Computed values

Task: estimate the CCSD(T) embedded in RPA+ result for Al_i diffusion in zinc oxide (triply positive) (remark: In r2SCAN a form with the displaced host atom further from the guest, or the host further rearranged, lies up to 0.3 eV below the lowest compact form; this method missed its lab check).
Answer: migration barrier in the (0 0 1) plane 1.68 eV

Task: estimate the DFT-r2SCAN result for He_i diffusion in yttrium fluoride (Pnma) (orthorhombic, net charge 0).
Answer: migration barrier along [0 1 0] 0.59 eV and upper limit on E_mig for 3D diffusion 0.66 eV

Q: What does RPA+ on HSE06's orbitals give for W_i diffusion in indium oxide (bixbyite, net charge +4) (remark: In r2SCAN a form with the displaced host atom further from the guest, or the host further rearranged, lies up to 1.2 eV below the lowest compact form; If the spin changes on the way, to 2 unpaired electrons, the barrier in r2SCAN could be as low as 1.58 eV; If the spin changes on the way, to 2 unpaired electrons, the barrier in HSE06 could be as low as 1.50 eV; this method missed its lab check)?
A: The energy barrier for migration in three dimensions is 1.96 eV.

Task: estimate the DFT-HSE06 result for Br migration by the interstitial mechanism in BN (P63/mmc) (hexagonal, charge +1).
Answer: migration barrier in the (0 0 1) plane 0.19 eV

Task: estimate the r2SCAN on a learned potential's paths result for Si migration by the vacancy mechanism in C40 TaSi2 (P6222) (path: the easiest).
Answer: migration energy ΔE_m 0.50 eV

Q: What does CCSD(T) embedded in RPA+ give for Zn migration by the vacancy mechanism in GaN (wurtzite, on Ga's site, paired with a vacancy of Ga, charge -4) (remark: The guest and the vacancy have formal charges of one sign, so they may repel, and be kept together only by the definition; this method missed its lab check)?
A: The migration barrier in the (0 0 1) plane is 2.29 eV.

Task: estimate the DFT-HSE06 result for Al_i diffusion in zinc sulfide (F-43m) (zinc-blende, triply positive) (remark: In r2SCAN a form with the displaced host atom further from the guest, or the host further rearranged, lies up to 0.3 eV below the lowest compact form).
Answer: 3D migration energy barrier E_m 1.72 eV

Task: estimate the DFT-HSE06 result for Co_i diffusion in YAG (Ia-3d) (garnet, net charge 0, unpaired electrons: 1).
Answer: 3D migration energy barrier E_m 0.37 eV